DFT results

[HSE06 with 10% exact exchange] trigonal KCrF3 (potassium chromium trifluoride) in P3121, share: 10: HSE06 bandgap (10% HF exchange) = 1.34 eV